First-principles data

crystal  space group  case  theory  result
InTaxNb1−xO4 (x = 0.75)  P2/c  substitutionally disordered alloy  r²SCAN  mean nearest-neighbour Ta–O distance 2.00 Å; mean nearest-neighbour Nb–O distance 2.01 Å
BaPd2GeAs  I4/mmm  -  r²SCAN  average Bader volume per Ba atom 24.3 Å³; average Bader volume per Pd atom 20.6 Å³; average Bader volume per Ge atom 18.8 Å³; average Bader volume per As atom 21.1 Å³
Nb3Ru4Ga  R-3m  -  r²SCAN  E_form -0.39 eV atom⁻¹
LiHf4Zn2Al17  Cmmm  -  r²SCAN  G-modulus 64 GPa; E-modulus 158 GPa